According to r2SCAN, tetragonal ordered AlAs0.5Sb0.5 (space group I-42d, no. 122) (remark: without LO-TO splitting) has a highest phonon wavenumber at q = 0 (without LO–TO splitting) of 367 cm⁻¹.
According to PBEsol, Y2RhAg (space group Fm-3m) (wavelength: 633, thickness: 10) has a minimum plasma energy over polarizations of 5.41 eV, a ratio of the second-largest to the largest principal plasma energy of 1, a R(633 nm) of 41 %, a −ε′/ε″ (633 nm) of 0.00, a lightness index L* of 73 and an a* of -6.
According to r2SCAN, Sr4Pt2Al3 (space group C2/m) has a nearest-neighbour bond length d(Pt–Al) of 2.53 Å and a nearest-neighbour bond length d(Sr–Pt) of 3.14 Å.
At the SevenNet-0 (machine-learned potential) level, rhombohedral InSbO3 (space group R3m, no. 160) (3 GPa) shows an atomic volume of 15.8 A^3/atom.
At the MS2 level, rhombohedral Y2MnCo3 (space group R-3m, no. 166) (remark: doubtful) shows a formation energy of -0.15 eV per atom.
At the r2SCAN level, tetragonal AgRuO4 (space group I41/a, no. 88) shows a C11 of 94.0 GPa, a C12 of 52.4 GPa, a C13 of 43.2 GPa, a C33 of 64.3 GPa, a C44 of 15.4 GPa and a C66 of 24.5 GPa.
At the Boltzmann equation in r²SCAN+rVV10 level, orthorhombic LiMg2GaSe4 (space group Pmn21, no. 31) (temperature: 300) shows an isotropic average of the lattice thermal conductivity tensor at 300 K (Boltzmann transport, r2SCAN meta-GGA) of 7.25 W/mK, a lowest principal lattice thermal conductivity at 300 K from the phonon Boltzmann equation with r2SCAN force constants of 6.49 W/mK, a max-to-min anisotropy ratio of the phonon thermal conductivity at 300 K from r²SCAN BTE calculations of 1.24, a mean relative phonon linewidth at 300 K (BTE, r2SCAN) of 0.89 % and a r2SCAN BTE coherent share of κ_lat at 300 K of 1.52 %.
At the PBEsol+SOC level, Mn4Fe2GeSi (space group P-4m2) (remark: doubtful) shows a density of states within about 0.2 eV of the Fermi energy of 0.399 states/eV per atom, a maximum site-projected spin moment of 2.372 μB and a max. abs. orbital moment on a single atom of 0.009 μB.
According to r²SCAN+rVV10, Cs3KMg2Cl8 (space group P-3m1) has a mean atoms-in-molecules (AIM) basin volume for Cs of 41.1 Å³, a mean atoms-in-molecules (AIM) basin volume for K of 19.0 Å³, a mean atoms-in-molecules (AIM) basin volume for Mg of 5.9 Å³ and a mean atoms-in-molecules (AIM) basin volume for Cl of 39.3 Å³.
According to HSE06, Fe_Ta in trigonal BaTa2O6 (space group P-31m, no. 162) has a transition level ε(1+/0) measured from the VBM of 0.55 eV, a transition level ε(1+/0) measured down from the CBM of 5.38 eV, a transition level ε(0/1-) measured from the VBM of 1.77 eV, a transition level ε(0/1-) measured down from the CBM of 4.16 eV, a transition level ε(1-/2-) measured from the VBM of 2.23 eV and a transition level ε(1-/2-) measured down from the CBM of 3.70 eV.
According to r²SCAN+rVV10, CsAc2AgS4 (space group Cmcm) has a hull distance of 4 meV/atom, an atomisation energy per atom of 4.93 eV per atom, a ρ of 5.66 g cm⁻³ and an energy of formation including the spin-orbit interaction of -1.931 eV per atom.
At the r²SCAN+U+rVV10 level, triclinic C2H14CuF8N2O4V2 (space group P-1, no. 2) shows an ω_max of 3478 cm⁻¹, a highest zone-center longitudinal optical phonon frequency of 3478 cm⁻¹, an average phonon frequency of 985 cm⁻¹, a Debye characteristic temperature from the first moment of the phonon spectrum of 1889 K, a largest gap in the phonon spectrum of 1382 cm⁻¹ and a ZPE of 183.2 meV/atom.